Calculated properties

| Compound | Space group | Method | E_form [eV per atom] | expt. |
|---|---|---|---|---|
| Cs2NbBr5Cl | I4mm | r2SCAN+rVV10 | -1.7 | - |
| orthorhombic ZnSb | - | r2SCAN+rVV10 | -0.1 | formation enthalpy -3.5 kcal/mol (298 K) |